Calculated properties

DFT-PBEsol gives wurtzite AlAs (P63mc) a volume of the unit cell (Z = 2) of 91.69 Å³.
r²SCAN+D3(BJ) predicts that copper(I) dicyanamide (Cmcm) has a unit cell volume of 308.0 Å³ and a number of atoms in the cell of 24.
DFT (r2SCAN) predicts that NaCu3ZrTe2S2 (Cmm2) has a volume of the unit cell of 423.5 Å³ and a number of formula units Z of 2.
DFT (r2SCAN) predicts that HgMgNd (P-62m) has a volume of the unit cell of 234.7 Å³ and a number of atoms in the cell of 9.
DFT (LDA) gives NbHfN2 (P-6m2) a unit cell volume of 43.12 Å³ and a number of formula units Z of 1.
PET-MAD-S 1.6+D3(BJ) (machine-learned potential) predicts that indium monotelluride (R3m) has a volume of the unit cell (hexagonal axes, 12 atoms) of 422.7 Å³.
DFT (r2SCAN) gives AlAgLiBS4 (I-4) a conventional cell volume of 285.6 Å³ and a number of formula units Z of 2.
PET-OMat-S (machine-learned potential) predicts that Sn3SiC (Ima2) has a unit cell volume of 421.9 Å³ and a number of atoms in the cell of 20.
DFT-PBE predicts that Zr2TiN3 (P-3m1) has a unit cell volume (6 atoms) of 67.86 Å³.
PET-OMAD-S (machine-learned potential) gives CuHf (Cm) a unit-cell volume of 262.7 Å³ and a number of formula units Z of 8.
DFT (r2SCAN) predicts that Zr2Rh2Au (P4/mbm) has a unit cell volume of 179.2 Å³, a number of atoms in the cell of 10 and a volume per atom of 17.92 Å³.
DFT (r2SCAN) gives HfO2 (Pmn21) a volume of the unit cell of 65.97 Å³ and a number of formula units Z of 2.